Compound	Space group	Theory	Remark	Result
HfVH3	Cmcm	PBE	another spin order may be lower	magnetic moment 0.61 μB per formula unit
F<sub>2</sub>Fe<sub>3</sub>Nb<sub>4</sub>O<sub>12</sub>	No. 166	r2SCAN	another spin order may be lower	total spin moment 11.99 μB per formula unit
Bi<sub>2</sub>FeMnO<sub>6</sub>	No. 14	PBE+U	another spin order may be lower	total spin moment 1.0 μB/formula unit
HfSiTi	No. 129	r2SCAN	-	magnetic moment 0.00 μB per formula unit
zincblende aluminum arsenide	-	HSE06	-	total spin moment 0.00 μB/formula unit
niobium(III) oxide	No. 83	r2SCAN	-	total magnetic moment 0.00 μB/formula unit
Br<sub>2</sub>CoF<sub>2</sub>K<sub>2</sub>	No. 12	TPSSh	-	net magnetic moment 3.00 μB per formula unit
Ba<sub>2</sub>MnTe<sub>6</sub>	No. 38	r2SCAN+rVV10	-	total spin moment per formula unit 0.00 μB
Ga3Fe2Ce	P6/mmm, hexagonal	PBEsol	doubtful	magnetic moment 0.00 μB per formula unit
BaCa<sub>3</sub>Ga<sub>2</sub>	No. 65	r2SCAN	-	total spin moment per formula unit 0.00 μB
CrIrO<sub>6</sub>Tl	No. 149	r2SCAN	-	magnetic moment per formula unit 0.00 μB
AsK<sub>3</sub>Pd	No. 63	r2SCAN+rVV10	-	total magnetic moment per formula unit 0.46 μB
AlCuHg<sub>2</sub>Se<sub>4</sub>	No. 82	r2SCAN+rVV10	-	total spin moment 0.00 μB per formula unit
B<sub>2</sub>C<sub>2</sub>Ce	No. 127	r2SCAN	the magnetic order is undecided	total spin moment per formula unit 0.00 μB
CoGe<sub>4</sub>Ir<sub>2</sub>	No. 12	optPBE-vdW	-	total spin moment 0.42 μB/formula unit
Ba<sub>2</sub>CoSn	No. 160	HSE06	another spin order may be lower	net magnetic moment 1.24 μB per formula unit
Tl2UV2S6	C2/m	r2SCAN	-	net magnetic moment 6.00 μB per formula unit
Ni<sub>4</sub>ScZn<sub>8</sub>	No. 139	r2SCAN	-	magnetic moment per formula unit 0.00 μB
tribarium silicate	No. 140	HSE06	-	magnetic moment per formula unit 0.00 μB
CrN<sub>7</sub>Ti<sub>5</sub>Zr	No. 107	PBEsol	another spin order may be lower	magnetic moment per formula unit 2.10 μB
CoMnO<sub>5</sub>Sr<sub>2</sub>	No. 123	PBE	-	total spin moment 5.67 μB per formula unit
nickel pyrovanadate	No. 15	WC	not the ground state	net magnetic moment 4.00 μB per formula unit
zirconium nitride	No. 194	r2SCAN	-	magnetic moment 0.00 μB/formula unit
AgMnPd<sub>4</sub>	No. 123	PBEsol	-	net magnetic moment 0.00 μB per formula unit